PBE predicts that ordered Na₂AuSb₀.₅As₀.₅ (space group Amm2) has a volume of the unit cell of 398.4 Å³ and a number of atoms in the cell of 16.

rigid-ion Morse (force field) predicts that cubic SrSnO₃ (space group Pm-3m) has a volume of the conventional unit cell of 67.32 Å³ and a number of atoms in the cell of 5.

r2SCAN gives Co₂GaGe (space group Fm-3m) a unit cell volume (16 atoms) of 188.5 Å³.

r2SCAN predicts that NiPdO₃ (space group P2₁/c) has a unit cell volume (Z = 4) of 196.2 Å³ and a volume per atom of 9.810 Å³.

MACE-MPA-0+D3(BJ) (machine-learned potential) predicts that MgCd2ZnTe4 (space group Cm) has a volume of the unit cell of 526.8 Å³ and a number of formula units Z of 2.

AM05 predicts that YTiPt (space group P4/nmm) has a unit cell volume of 125.6 Å³ and a number of atoms in the cell of 6.

HSE06 gives Co4AgAl5 (space group P4/mmm) (remark: doubtful) a cell volume (Z = 1) of 125.8 Å³.

r2SCAN gives Sr₃EuRhO₆ (space group R-3c) a volume of the conventional unit cell (hexagonal axes, Z = 6) of 951.7 Å³ and a volume per atom of 14.42 Å³.

r²SCAN0 predicts that Hf₁₅TaO₃₂ (space group P1) has a cell volume V (48 atoms) of 546.7 Å³.

PBEsol predicts that Cu₂AuIn₂ (space group P3m1) has a unit cell volume of 87.49 Å³ and a number of formula units Z of 1.

PBEsol predicts that Sr2TcRh4B4 (space group Fmmm) has a unit-cell volume of 621.3 Å³ and a number of atoms in the cell of 44.

PET-OMat-S (machine-learned potential) predicts that Pt2CuAl (space group I4/mmm) has a unit cell volume (Z = 2) of 112.7 Å³.